{"formula": "HCoO2", "sg": "Cmcm", "xc": "PBEsol", "conventional cell volume [Å³]": 120.0, "number of formula units Z": 4}
{"formula": "CsBaBr₃", "sg": "I4/mcm", "xc": "HISS", "unit cell volume [Å³]": 922.8, "number of formula units Z": 4}
{"formula": "YScMn₃FeGe₄", "sg": "Pmm2", "xc": "r2SCAN", "volume of the unit cell (10 atoms) [Å³]": 170.8, "volume per atom [Å³]": 17.08}
{"formula": "RbMgAuTe₂", "sg": "Cmme", "xc": "WC", "unit cell volume [Å³]": 658.9, "number of formula units Z": 4}
{"formula": "Ti₂TaW₂Mo₄", "sg": "C2/m", "xc": "PBEsol", "unit cell volume [Å³]": 281.4, "number of formula units Z": 2}
{"formula": "SrAuAs", "sg": "P6₃/mmc", "xc": "r2SCAN", "cell volume V (Z = 2) [Å³]": 148.6}
{"formula": "GaAlTe2", "sg": "Cm", "xc": "r2SCAN+rVV10", "volume of the unit cell [Å³]": 744.5, "number of formula units Z": 6}
{"formula": "Au3BiO6", "sg": "Cmmm", "xc": "SevenNet-l3i5 (machine-learned potential)", "volume of the conventional unit cell (20 atoms) [Å³]": 289.8}
{"formula": "fcc cobalt", "xc": "CHGNet 0.3.0 (machine-learned potential)", "volume of the unit cell (4 atoms) [Å³]": 43.04}
{"formula": "CrV₂Te₆", "sg": "C2/m", "xc": "r2SCAN+rVV10", "unit cell volume (Z = 2) [Å³]": 476.3}
{"formula": "CsNaTlSb", "sg": "R3m", "xc": "PBEsol", "cell volume (hexagonal axes) [Å³]": 455.9, "number of formula units Z": 3}
{"formula": "perovskite potassium copper fluoride", "sg": "I4/mcm", "xc": "r2SCANh", "unit cell volume (Z = 4) [Å³]": 265.4, "volume per atom [Å³]": 13.27}
{"formula": "scandium niobate", "sg": "C2/m", "xc": "BLYP", "cell volume V (24 atoms) [Å³]": 345.8}
{"formula": "Hf₃ZrBi₂As₂", "sg": "P3m1", "xc": "MS0", "volume of the conventional unit cell [Å³]": 176.5, "number of formula units Z": 1, "volume per atom [Å³]": 22.06}
{"formula": "DyCo₂BC", "sg": "I4mm", "xc": "PBEsol", "cell volume (Z = 2) [Å³]": 110.4, "volume per atom [Å³]": 11.04}
{"formula": "Mn2NF", "sg": "R-3m", "xc": "PBEsol", "remark": "not the ground state", "unit cell volume (hexagonal axes, 12 atoms) [Å³]": 121.6}
{"formula": "Er₂BiTe", "sg": "R3̄m", "xc": "MACE-MPA-0 (machine-learned potential)", "unit cell volume (hexagonal axes) [Å³]": 357.9, "number of atoms in the cell": 12, "volume per atom [Å³]": 29.82}
{"formula": "Lu₂Ni₃Ge₅", "sg": "Ibam", "xc": "PBE", "unit cell volume [Å³]": 651.6, "number of atoms in the cell": 40}
{"formula": "Pt2B", "sg": "Pnnm", "xc": "r2SCAN", "conventional cell volume [Å³]": 78.54, "number of formula units Z": 2}
{"formula": "ZrRuIr₂", "sg": "P4/mmm", "xc": "optB88-vdW", "cell volume V (Z = 1) [Å³]": 62.77}
{"formula": "Ca2PdSn8", "sg": "P4/mmm", "xc": "r2SCAN", "unit cell volume (11 atoms) [Å³]": 282.4}
{"formula": "SrCdBiH", "sg": "R3̄m", "xc": "PBEsol", "conventional cell volume (hexagonal axes) [Å³]": 607.4, "number of formula units Z": 6}
{"formula": "BaRu₂P₂", "sg": "I4/mmm", "xc": "PBE", "cell volume (Z = 2) [Å³]": 201.1}
{"formula": "Cs₁₀Cu₂Te₂Se₅", "sg": "Cm", "xc": "PBE", "volume of the conventional unit cell [Å³]": 1968, "number of atoms in the cell": 38}
{"formula": "Pd₁₀ZnCd", "sg": "P4/mmm", "xc": "r2SCAN", "volume of the conventional unit cell [Å³]": 182.0, "number of formula units Z": 1}
{"formula": "In2Al4P5Sb", "sg": "P3m1", "xc": "HSE06", "unit cell volume (Z = 1) [Å³]": 281.9}
{"formula": "tetragonal STO", "xc": "PBEsol", "unit cell volume [Å³]": 236.1, "number of formula units Z": 4}
{"formula": "MgCd4S2Te3", "sg": "R3m", "xc": "PBEsol+D3(BJ)", "volume of the unit cell (hexagonal axes, 30 atoms) [Å³]": 874.1}
{"formula": "CrPt", "sg": "P4/mmm", "xc": "PET-OMat-S (machine-learned potential)", "volume of the unit cell [Å³]": 26.93, "number of atoms in the cell": 2}
{"formula": "LiTaNb₂", "sg": "Cmmm", "xc": "r2SCAN", "conventional cell volume [Å³]": 145.7, "number of formula units Z": 2}
{"formula": "PbHgS₂", "sg": "Fd3̄m", "xc": "r2SCAN+rVV10", "unit-cell volume [Å³]": 1489, "number of atoms in the cell": 64}
{"formula": "Mg₃HgSSe₃", "sg": "Amm2", "xc": "LAK", "cell volume [Å³]": 427.2, "number of formula units Z": 2}